DFT results

| Formula | Space group | Case | Functional | Remark | Result |
|---|---|---|---|---|---|
| SrPdO3 | Cmcm | - | r2SCAN meta-GGA | - | valence-band separation E<sub>v1</sub> − E<sub>v2</sub> 0.40 eV |
| orthorhombic Li<sub>2</sub>Ti<sub>3</sub>O<sub>6</sub> | #70 | - | r2SCAN meta-GGA | - | formation energy per atom -2.99 eV per atom |
| cubic Ga<sub>3</sub>AlP<sub>4</sub> | #215 | free holes | r²SCAN with spin–orbit coupling | - | Seebeck coefficient at 900 K and a carrier concentration of 1e+18 cm⁻³ 696 μV/K; Seebeck coefficient at 900 K and a carrier concentration of 1e+19 cm⁻³ 498 μV/K; Seebeck coefficient at 900 K and a carrier concentration of 1e+20 cm⁻³ 303 μV/K; Seebeck coefficient at 900 K and a carrier concentration of 1e+21 cm⁻³ 127 μV/K |
| cubic Y2O3 | Ia-3 | Ca on Y's site | HSE06 hybrid DFT | shallow levels aren't counted | minimum stable charge -1 e |
| monoclinic CdSeO<sub>4</sub>·H<sub>2</sub>O | #14 | - | r²SCAN with spin–orbit coupling | - | r2SCAN band gap with spin-orbit coupling 3.43 eV |
| tetragonal CuMg<sub>2</sub>AlSe<sub>4</sub> | #121 | substitutional vanadium impurity at the Mg site | DD-RSH-CAM | - | (+/3+) CTL above the VBM 0.98 eV; (+/3+) CTL below the CBM 2.71 eV; (0/+) CTL above the VBM 1.08 eV; (0/+) CTL below the CBM 2.61 eV |
| cubic ZrRu(110)/hexagonal Si<sub>3</sub>N<sub>4</sub>(10-10) | - | - | r²SCAN+rVV10 with HSE06 band edges | this method failed a lab check: a barrier's change between two metals on one substrate | Schottky barrier to the conduction band 3.46 eV; Schottky barrier to the valence band 2.33 eV |
| tetragonal Nb<sub>2</sub>CrRuN<sub>2</sub> | #99 | (110)-oriented surface, thickness t = 4.3 Å | r2SCAN meta-GGA | - | surface energy γ 1.94 J/m² |